DFT results

r2SCAN+rVV10 predicts that DyICl2 (No. 12) has a volume of 34.1 Å³ per atom.
r2SCAN meta-GGA gives Rh6Zn5B (Immm) a volume of 12.7 Å³ per atom.
r2SCAN+rVV10 gives TlCu2HgBr6 (R-3) a volume of 29.6 Å³ per atom.
r2SCAN meta-GGA predicts that Cu3Ag5 (P4mm) has a volume of 15.1 Å³ per atom.
DFT (PBEsol) predicts that TaNb2B4 (No. 71) has a volume of 10.2 Å³ per atom.
r2SCAN+rVV10 predicts that Ra4UN4 (C2/m) has a volume of 27.9 Å³ per atom.
r2SCAN+rVV10 gives ZnAl2SnO6 (P1) a volume of 10.3 Å³ per atom.
DFT-LDA gives KSnFI2 (P21/m) (+1.5% biaxial strain in the (001) plane) a volume of 29.7 Å³ per atom.
r2SCAN+U predicts that Sr12Co10O27 (P1) has a volume of 13.3 Å³ per atom.
r2SCAN meta-GGA predicts that TiNb2V (P4/mmm) has a volume of 16.9 Å³ per atom.
r2SCAN meta-GGA predicts that NbNiRuCu (Pmmm) has a volume of 13.2 Å³ per atom.
PET-OMAD-S (machine-learned potential) gives ZrTaAl (No. 194) a volume of 18.2 Å³ per atom.